Task: estimate the HSE06 result for the Oᵢ defect in K₂O₁₂P₄Sr [I4̄, #82].
Answer: (+/0) donor level above the valence band 1.72 eV, (+/0) donor level below the conduction band 5.92 eV, (0/-) acceptor level above the valence band 2.98 eV, (0/-) acceptor level below the conduction band 4.67 eV, (-/2-) double acceptor level above the valence band 3.05 eV and (-/2-) double acceptor level below the conduction band 4.59 eV

Q: What does r2SCAN+rVV10 give for HfO₂ (100) (P4₂/nmc) covered by TiN (100) (Fm3̄m) (remark: this method failed a lab check: work of separation)?
A: The work of separation W_sep is 1.46 J/m².

Task: estimate the r2SCAN+U result for CrO₈Sr₄Ta [Cmmm, #65] (evaluated at temperature T = 600 K).
Answer: phonon thermal conductivity in the a direction inside one 100 nm grain 2.2 W/mK, intragrain lattice thermal conductivity along b for a grain size of 100 nm 1.8 W/mK and lattice thermal conductivity along the c axis within a single 100 nm grain 2.1 W/mK

Task: estimate the r2SCAN result for InNi₄Pt [F4̄3m, #216].
Answer: average on-site plus induced spin moment μs per Ni 0.43 μ_B

Task: estimate the optPBE-vdW result for Co₂Pd₂Pt [I4mm, #107].
Answer: N(E) within ~0.2 eV of EF 1.069 states/eV per atom, spin polarisation in the vicinity of the Fermi level -44.55 % and maximum spin magnetic moment on a single atom 1.810 μ_B

Task: estimate the r2SCAN result for Cr₃Mn₂V₃ [Pmmm, #47].
Answer: imaginary part of the dielectric constant due to interband transitions at 0.5 eV 37, imaginary part of the dielectric constant due to interband transitions at 0.75 eV 33, imaginary part of the dielectric constant due to interband transitions at 1 eV 26, imaginary part of the dielectric constant due to interband transitions at 1.25 eV 23, imaginary part of the dielectric constant due to interband transitions at 1.5 eV 22 and imaginary part of the dielectric constant due to interband transitions at 2 eV 22

Task: estimate the MACE-MPA-0 (machine-learned potential) result for a (100)-oriented surface of AsGaIn₂P₂ [I4̄m2, #119] (6.1 Å thick film).
Answer: γ_surf 0.56 J/m²

Q: What does r2SCAN+SOC give for TaMo2 [P4/mmm]?
A: The N(E) within ~0.4 eV of EF is 0.519 states/eV per atom.